Calculated properties

SrMg2As2 (P-3m1) by HSE06 → calculated band gap 1.96 eV
LiNi6O6F (#139) by r²SCAN+U → energy of formation -1.48 eV/atom